Simulation summary

amorphous Ta68Si13Ti13Ga6 oxide / r2SCAN+rVV10 (remark: a learned potential made the glass) / vibrational contribution to the entropy at 300 K: 2.32 k_B per atom / zero-point energy: 76.0 meV/atom
amorphous Al78Si22 oxynitride with 50% N / r2SCAN+rVV10 (remark: a learned potential made the glass) / vibrational contribution to the entropy at 300 K: 1.44 k_B per atom / zero-point energy: 96.9 meV/atom
amorphous CoNbFe (atomic ratio Co:Nb:Fe = 68:18:14) / r2SCAN (remark: a learned potential made the glass; some cells are partly ordered) / vibrational contribution to the entropy at 300 K: 3.64 k_B per atom / zero-point energy: 35.3 meV/atom
amorphous Sn₁₅.₁In₈.₅Zn₈.₅Al₆.₆O₆₁.₃ / r2SCAN+rVV10 (remark: a learned potential made the glass) / vibrational contribution to the entropy at 300 K: 2.41 k_B per atom / zero-point energy: 68.4 meV/atom
amorphous W57Ti35Zn8 / r2SCAN (remark: a learned potential made the glass; some cells are partly ordered) / vibrational contribution to the entropy at 300 K: 4.20 k_B per atom / zero-point energy: 30.1 meV/atom
amorphous Si–Ca–B–O–N (19.9 at.% Si, 11.6 at.% Ca, 8.4 at.% B, 52.3 at.% O and 7.8 at.% N) / r2SCAN+rVV10 (remark: a learned potential made the glass) / vibrational contribution to the entropy at 300 K: 1.82 k_B per atom / zero-point energy: 99.6 meV/atom
amorphous SiCN:H (35 at.% Si, 11 at.% C, 33 at.% N and 21 at.% H, ρ = 2.658 g/cm³) / r2SCAN+rVV10 (remark: a learned potential made the glass) / vibrational contribution to the entropy at 300 K: 1.080 k_B per atom / zero-point energy: 144 meV/atom
amorphous Sb21Se79 / r2SCAN+rVV10 / vibrational contribution to the entropy at 300 K: 5.42 k_B per atom / zero-point energy: 22.6 meV/atom
amorphous GeAsSe (atomic ratio Ge:As:Se = 25:31:44) / r2SCAN+rVV10 (remark: a learned potential made the glass) / vibrational contribution to the entropy at 300 K: 4.70 k_B per atom / zero-point energy: 28.4 meV/atom
amorphous Si92N8 at 2.439 g/cm³ / r2SCAN+rVV10 (remark: a learned potential made the glass) / vibrational contribution to the entropy at 300 K: 2.33 k_B per atom / zero-point energy: 64.9 meV/atom
amorphous Ti₂₃.₉Nb₆.₅Si₁.₉O₆₇.₇ / r2SCAN+rVV10 (remark: a learned potential made the glass) / vibrational contribution to the entropy at 300 K: 2.08 k_B per atom / zero-point energy: 75.8 meV/atom
amorphous Ge23Se53S24 / r2SCAN+rVV10 (remark: a learned potential made the glass) / vibrational contribution to the entropy at 300 K: 4.55 k_B per atom / zero-point energy: 32.6 meV/atom
amorphous FeYB (atomic ratio Fe:Y:B = 64:13:23) / r2SCAN (remark: a learned potential made the glass) / vibrational contribution to the entropy at 300 K: 3.18 k_B per atom / zero-point energy: 47.2 meV/atom
amorphous MoNiNb (atomic ratio Mo:Ni:Nb = 72:16:12) / r2SCAN (remark: a learned potential made the glass; some cells are partly ordered) / vibrational contribution to the entropy at 300 K: 4.03 k_B per atom / zero-point energy: 31.0 meV/atom
amorphous Al₁₈.₆Y₉.₁Hf₆.₈Zr₃.₄O₆₂ / r2SCAN+rVV10 (remark: a learned potential made the glass) / vibrational contribution to the entropy at 300 K: 2.09 k_B per atom / zero-point energy: 76.7 meV/atom
amorphous FeCoB (atomic ratio Fe:Co:B = 68:19:13) / r2SCAN (remark: a learned potential made the glass; some cells are partly ordered) / vibrational contribution to the entropy at 300 K: 3.19 k_B per atom / zero-point energy: 44.5 meV/atom
amorphous In74Al13Hf13 oxide / r2SCAN+rVV10 (remark: a learned potential made the glass) / vibrational contribution to the entropy at 300 K: 2.55 k_B per atom / zero-point energy: 64.6 meV/atom
amorphous FeHfCoB (atomic ratio Fe:Hf:Co:B = 57:13:10:20) / r2SCAN (remark: a learned potential made the glass) / vibrational contribution to the entropy at 300 K: 3.21 k_B per atom / zero-point energy: 46.8 meV/atom
amorphous Si–B–O–N (31.1 at.% Si, 10.4 at.% B, 20.5 at.% O and 38.1 at.% N) / r2SCAN+rVV10 (remark: a learned potential made the glass) / vibrational contribution to the entropy at 300 K: 1.29 k_B per atom / zero-point energy: 116 meV/atom
amorphous Hf₂₅.₁Sr₁₂.₄O₆₂.₅ / r2SCAN+rVV10 (remark: a learned potential made the glass) / vibrational contribution to the entropy at 300 K: 2.72 k_B per atom / zero-point energy: 61.4 meV/atom
amorphous Al₂₃.₇Hf₉.₂Sc₅.₃O₆₁.₈ / r2SCAN+rVV10 (remark: a learned potential made the glass) / vibrational contribution to the entropy at 300 K: 1.89 k_B per atom / zero-point energy: 81.9 meV/atom
amorphous FeZrCoP (atomic ratio Fe:Zr:Co:P = 65:12:5:18) / r2SCAN (remark: a learned potential made the glass) / vibrational contribution to the entropy at 300 K: 3.51 k_B per atom / zero-point energy: 38.5 meV/atom
amorphous Li₁₅.₂Si₁₃B₁₁.₇Al₃.₅O₅₆.₅ / r2SCAN+rVV10 (remark: a learned potential made the glass) / vibrational contribution to the entropy at 300 K: 1.73 k_B per atom / zero-point energy: 103 meV/atom
amorphous Si29As27Ge9Se35 / r2SCAN+rVV10 (remark: a learned potential made the glass) / vibrational contribution to the entropy at 300 K: 4.02 k_B per atom / zero-point energy: 38.1 meV/atom